Simulation summary

When AlGeSe in R-3m is calculated with r2SCAN + SOC (remark: The undoped crystal's own electrons and holes change the coefficient by 10 μV/K or more up to 10¹⁸ per cm³ at 900 K, and the second set's often at heavier doping and lower temperature too. Those values hang on the gap, and on giving electrons and holes the same relaxation time. r2SCAN usually makes a gap too narrow. HSE06 gives these bands a gap of 1.27 eV), the undoped carriers of each sign (600 K) is 3.9e+15 per cm³ and the undoped carriers of each sign (900 K) is 2e+17 per cm³.
We ran r2SCAN+U on the (110) surface plane of bismuth nickel oxide in P2$_1$/m, no. 11 (outermost layer O, subsurface O and 2 Ni, from the bulk band edges) and found that its surface ionization energy is 6.91 eV.
When B$_2$NaO$_6$Ta in R$\bar{3}$, no. 148 is calculated with r2SCAN, the mean electron mass is 1.40 electron masses.
When Fe$_6$P$_4$Sc in P$\bar{6}$m2, no. 187 is calculated with r2SCAN, the states at the Fermi level is 0.52 per eV per atom.
We ran r2SCAN+rVV10 on Cl$_4$F$_2$PbRb$_2$ in C2/m, no. 12 and found that its field gradient Vzz (Rb) is -3.08 ×10²¹ V/m², its field gradient's asymmetry (Rb) is 0.72, its quadrupole coupling size (Rb) is 9.95 MHz, its highest NQR line (Rb) is 5.39 MHz, its field gradient Vzz (Pb) is -3.58 ×10²¹ V/m² and its field gradient's asymmetry (Pb) is 0.45.
We ran HSE06 on C$_{10}$H$_9$Cl$_4$N$_3$Pt in P2$_1$/m, no. 11 and found that its calculated least direct gap is 2.30 eV, its calculated band gap with spin-orbit coupling is 2.24 eV and its calculated least direct gap with spin-orbit coupling is 2.37 eV.
When BBeTi in Imma, no. 74 is calculated with r2SCAN, the density is 3.82 g/cm³, the energy above competing phases is 38 meV/atom, the cohesive energy is 5.54 eV/atom and the states at Fermi level is 0.31 per eV per atom.
When CaNi2Ge2 in I4/mmm is calculated with r2SCAN, the volume is 16.4 Å³ per atom.
We ran r2SCAN on O$_6$OsRbTe in P312, no. 149 and found that its energy above hull is 16 meV/atom, its cohesive energy is 4.42 eV/atom, its density is 5.51 g/cm³ and its formation energy with spin-orbit coupling is -1.286 eV/atom.
We ran r2SCAN with HSE06 band edges on a vacant Li site (Va$_\text{Li}$) in La$_5$Li$_5$N$_{12}$Si$_4$ in P$\bar{4}$b2, no. 117 (on the 8i (0.12, 0.29, 0.14) site) (remark: further charges may be stable) and found that its zero phonon line (electron capture at charge 0) is 2.98 eV, its relaxation energy (electron capture at charge 0) is 0.62 eV, its mean phonon energy (electron capture at charge 0) is 60 meV, its lower bound on the Huang Rhys factor (electron capture at charge 0) is 10.3, its classical barrier to nonradiative capture (electron capture at charge 0) is 2.22 eV and its emission peak if radiative (electron capture at charge 0) is 2.35 eV.
When the (001) surface plane of As$_6$O$_2$Sr$_{11}$ in P$\bar{4}$m2, no. 115 is calculated with r2SCAN, the surface energy is 0.54 J/m².
When CuC$_{10}$N$_2$H$_6$I$_4$Cl$_2$ in P$\bar{1}$, no. 2 is calculated with HSE06, the calculated band gap is 2.70 eV.
We ran HSE06+D3 on C4H10 in P21/c (at 2 GPa) and found that its volume is 6.6 Å³ per atom.
When MgO in F-43m is calculated with r2SCAN, the bulk modulus is 126 GPa. In experiments on MgO (periclase, Fm-3m), the bulk modulus is 160 GPa (single crystal, 298 K, adiabatic).
We ran r2SCAN+rVV10 on BiInMg$_3$ in P$\bar{1}$, no. 2 and found that its electrons per atom (filled shells, Bi 6p) is 4.2 and its band centre from the Fermi level (filled shells, Bi 6p) is -3.07 eV.
We ran r2SCAN + SOC on Cu2CdSiSeS3 in Cm (remark: The undoped crystal's own electrons and holes change the coefficient by 10 μV/K or more up to 10¹⁸ per cm³ at 900 K, and the second set's often at heavier doping and lower temperature too. Those values hang on the gap, and on giving electrons and holes the same relaxation time. r2SCAN usually makes a gap too narrow. HSE06 gives these bands a gap of 2.08 eV) and found that its undoped Seebeck coefficient (best conducting, 900 K) is -453 μV/K, its undoped Seebeck coefficient (second, 900 K) is -484 μV/K and its undoped Seebeck coefficient (third, 900 K) is -514 μV/K.
We ran r2SCAN+rVV10 on CsLiPuS$_3$ in P2$_1$/m, no. 11 and found that its mean electron mass is 15.00 electron masses.
We ran r2SCAN on the (123) surface plane of CeRhRu in Imma, no. 74 and found that its surface energy is 1.43 J/m².
We ran dielectric-dependent PBE0 on the Hf$_x$Si$_{1-x}$O$_2$ (x = 0.8)/GaAs heterojunction (remark: a learned potential made the glass; this method failed its lab check) and found that its calculated insulator gap is 6.598 eV.
We ran r2SCAN+rVV10 on a-TaTiO$_x$ (Ta:Ti = 71:29) (remark: a learned potential made the glass) and found that its electronic dielectric constant is 4.57 and its static dielectric constant is 22.6.
We ran r2SCAN+rVV10 on a-Si$_{0.34}$C$_{0.3}$N$_{0.36}$:H (50 at.% H, mass density 1.943 g cm⁻³) (remark: a learned potential made the glass) and found that its pressure is 2.0 GPa.
When GaSi$_2$Y$_2$ in C2/m, no. 12 is calculated with r2SCAN, the lattice constant a is 7.130 Å, the lattice constant b is 8.618 Å, the lattice constant c is 4.041 Å, the density is 4.929 g/cm³, the mean distance to the nearest neighbour is 2.688 Å and the mean distance from Ga to its 4 nearest neighbours is 2.668 Å.
We ran r2SCAN + SOC on electrons as charge carriers in Cu$_2$S$_2$SiTe$_2$Zn in C2, no. 5 and found that its Seebeck coefficient at 300 K (doping 1e+18 per cm³) is -310 μV/K, its Seebeck coefficient at 300 K (doping 1e+19 per cm³) is -166 μV/K, its Seebeck coefficient at 300 K (doping 1e+20 per cm³) is -79 μV/K and its Seebeck coefficient at 300 K (doping 1e+21 per cm³) is -32 μV/K.
We ran r2SCAN on Al$_{12}$Co$_2$IrPt in Pm, no. 6 and found that its density of states within about 0.4 eV of the Fermi level is 0.452 states/eV per atom, its spin polarisation near the Fermi level is -13.95 % and its largest spin moment on one atom is 1.578 μB.